At the PBEsol level, CuPbAsS3 (Pmn21, #31) shows a unit cell volume (24 atoms) of 525.8 Å³.
At the PBEsol level, WTiO5 (Pmn21, #31) shows a cell volume (Z = 2) of 182.9 Å³.
At the MACE-MPA-0 (machine-learned potential) level, Fe3Si (I4/mmm) shows a volume of the unit cell of 89.60 Å³ and a number of formula units Z of 2.
At the PBE level, Ca3Lu4Pt3 (P63mc) shows a unit-cell volume (20 atoms) of 535.8 Å³.